Calculated properties

monoclinic MgCd2HgSe4 (Cm) by GGA-PBEsol -> conventional cell volume 446.0 Å³, number of formula units Z 2, volume per atom 27.88 Å³
monoclinic BaAl2RuO6 (P21/m) by MACE-MPA-0 (machine-learned potential) -> conventional cell volume (Z = 2) 303.6 Å³
trigonal Ga3AlN3As (P3m1) by PET-OMAD-S (machine-learned potential) -> conventional cell volume (Z = 1) 108.7 Å³
Cd2Ni3Si (R-3m) by HISS -> conventional cell volume (hexagonal axes) 242.1 Å³, number of atoms in the cell 18
orthorhombic MgGaP2C2 (Pmm2) by LDA -> conventional cell volume (6 atoms) 100.4 Å³
trigonal Si2SeCTe5 (P3m1) by r²SCAN+rVV10 -> conventional cell volume 221.1 Å³, number of atoms in the cell 9
monoclinic Ba4Ca2SnGeTe8 (C2/m) by HSE -> conventional cell volume 1187 Å³, number of formula units Z 2
orthorhombic WMoSSe3 (Pmc21) by rVV10 -> conventional cell volume 248.5 Å³, number of formula units Z 2